{"compound": "C14H14N4O4", "space_group": "P-1, no. 2", "method": "r2SCAN+D3(BJ)", "unit cell volume (Z = 1) [Å³]": 329.3, "volume per atom [Å³]": 9.147}
{"compound": "SrSn2Se4", "space_group": "Fdd2, no. 43", "method": "optB86b-vdW", "remark": "it relaxed far from the starting structure", "cell volume [Å³]": 6653, "number of atoms in the cell": 224}